Task: estimate the r²SCAN+rVV10 result for (C4H4N2)(C6H2O2F4) in #2.
Answer: magnitude of e²qQ/h at the N site 4.53 MHz and highest-frequency N NQR line 3.92 MHz

Task: estimate the r²SCAN result for TaVRu in P4/nmm.
Answer: size of the spin moment per vanadium atom with spin-orbit interaction included 0.35 μB and net spin moment with SOC 0.36 μB per formula unit

Q: What does r²SCAN give for Pb2(BO3)Br in #150 (temp. 300 K)?
A: The cubic anharmonic force as a percentage of the harmonic force at classical thermal displacements is 17.

Task: estimate the B1WC result for SbS2 in #12 (initial structure: C2).
Answer: calculated minimum direct energy gap 2.127 eV

Task: estimate the r²SCAN+rVV10 result for ordered GeSe0.25S0.75 in #6.
Answer: E_form -0.21 eV per atom

Q: What does HSE give for mercury sulfide in #62?
A: The electron complexity factor (HSE06) is 5.6, the effective mass m* of electrons along the axis of smallest mass from the HSE06 hybrid functional is 0.26 m_e, the effective mass m* of electrons along the axis of largest mass from the HSE06 hybrid functional is 1.11 m_e, the min[E_CB2(k) − E_CB1(k)] for k near the CBM (HSE06) is 0.00 eV, the assured electron complexity factor (HSE06) is 5.6 and the assured conduction-band density of states effective mass at the HSE06 level is 1.19 m_e.

Task: estimate the r²SCAN+rVV10 shifted to the HSE06 gap result for Pb7Bi4Se13 in #12.
Answer: calculated onset–gap separation (E_onset − E_gap) 0.42 eV, E_onset (direct absorption, α = 10/μm) 1.82 eV, coefficient of direct absorption for 589 nm light 27 per μm and ideal solar cell efficiency for a 0.5 μm thick absorber with direct absorption only 21.5 %

Task: estimate the r²SCAN result for BaPd3Ga2 in P6/mmm.
Answer: calculated electronic band gap 0.00 eV

Task: estimate the AM05 result for zirconium monogermanide in #225.
Answer: volume 19.9 A^3/atom

Q: What does r²SCAN give for Mg2PtSn2 in #2?
A: The shear modulus G is 14.8 GPa, the Young's modulus (Y) is 41.0 GPa, the Poisson's ratio is 0.38, the crystal density is 7.26 g/cm^3, the bulk modulus −V(∂P/∂V) is 55.2 GPa and the universal elastic anisotropy index is 6.8.

Q: What does r²SCAN give for PbSi7 in #156?
A: The volume is 22.1 A^3/atom.

Q: What does r²SCAN with spin–orbit coupling give for BaFeSi3 in #107?
A: The barium orbital moment m_orb for S ∥ c is -0.002 μB and the Ba orbital moment for magnetization along the a axis is -0.001 μB.

Q: What does LDA give for Cu3CS4 in #121 (+0.5% [001] uniaxial strain) (remark: doubtful: the average over energy may be far from the value at the Fermi level itself, and can even change the other way)?
A: The electronic density of states near the Fermi level (within about 0.2 eV) is 0.631 states/eV per atom.

Q: What does GGA-PBEsol give for PtRh2Zn in #65?
A: The electronic density of states near the Fermi level (within about 0.2 eV) is 0.897 states/eV per atom and the mean magnitude of the group velocity on the Fermi surface is 4.367 10⁵ m/s.

Q: What does r²SCAN+rVV10 give for Ba3PdP in #14?
A: The DOS at the Fermi level is 0.38 per eV per atom.

Task: estimate the MS-PBEl result for the (100) surface of Na4OI2 in #139 (9.3 Å thick film).
Answer: surface ionization potential (IP) 4.30 eV

Task: estimate the r²SCAN+rVV10 result for the (112) surface of AgBi7O8Cl8 in #99.
Answer: surface energy per unit area 0.60 J/m2

Q: What does r²SCAN give for K2IrTe3O12 in #12?
A: The V_zz(K) is 0.39 ×10²¹ V/m², the quadrupole asymmetry parameter for potassium is 0.62, the magnitude of e²qQ/h at the K site is 0.574 MHz and the highest-frequency K NQR line is 0.305 MHz.

Q: What does r²SCAN give for the (10-10) surface of Ta6CoB2 in P-62m (no spin)?
A: The surface energy per unit area is 2.66 J/m2.

Task: estimate the r²SCAN result for Cu2ZnO4 in #88.
Answer: Cu 3d orbital occupancy per atom 9.0, mean energy of the filled copper 3d states measured from the valence band edge -3.21 eV, Zn 3d orbital occupancy per atom 9.9, mean energy of the filled zinc 3d states measured from the valence band edge -5.40 eV, O 2p orbital occupancy per atom 5.1 and mean energy of the filled oxygen 2p states measured from the valence band edge -3.67 eV

Q: What does PET-MAD-S 1.6+D3(BJ) (machine-learned potential) give for Sc2In2P3F3 in #5?
A: The E_form is -1.90 eV per atom.

Q: What does r²SCAN give for LaOs2Si2 in I4/mmm?
A: The absorption cross section per unit volume of a small sphere in water from 400 to 700 nm is 14 μm²/μm³ and the absorption cross section per unit volume of a small sphere in water from 700 to 1350 nm is 9.3 μm²/μm³.

Task: estimate the r²SCAN+rVV10 result for PtGeTe4 in #12.
Answer: E_form -0.20 eV per atom

Q: What does r²SCAN+rVV10 give for C19H16ClNO in #2?
A: The electron effective mass at 18° from [111] is 1.3 m_e, the electron effective mass at 26° from [11−1] is 3.0 m_e and the electron effective mass at 20° from [1−10] is 5.6 m_e.

Q: What does r²SCAN+U+rVV10 give for Cs4NaMn3Br12 in #229?
A: The volume is 31.4 A^3/atom.

Task: estimate the r²SCAN+rVV10 result for BiInS2 in C2/c.
Answer: mean Bader basin volume V_Bader of Bi 33.1 Å³, mean Bader basin volume V_Bader of In 14.6 Å³ and mean Bader basin volume V_Bader of S 26.1 Å³

Q: What does r²SCAN give for TaNb2O5 in R-3m?
A: The total magnetic moment per atom is 0.00 μ_B/atom.

Q: What does r²SCAN give for the (110) surface of BeGeAsP in #24 (terminated by P over BeGe, from the bulk band edges)?
A: The surface ionization potential (IP) is 5.33 eV.

Q: What does r²SCAN+rVV10 give for (HNO3)(XeF2) in #62?
A: The m_h* along a is 5.5 m_e, the effective hole mass along the crystallographic c axis is 31 m_e and the effective hole mass parallel to b is 33 m_e.

Task: estimate the r²SCAN result for Ru2WSi in #123.
Answer: K_0 312 GPa

Q: What does HSE give for Hg8S6TeSe in #6?
A: The mixing energy relative to Hg4S3Se and Hg4S3Te in the Pmn21 structure is 1.933 meV/atom.

Q: What does r²SCAN give for AgAuAl2O4 in #187 (temp. 300 K)?
A: The cubic anharmonic force as a percentage of the harmonic force at classical thermal displacements is 14, the four-phonon share of heat-carrying phonon scattering in per cent is 10 and the percentage of κ_lat carried by phonon coherences is 1.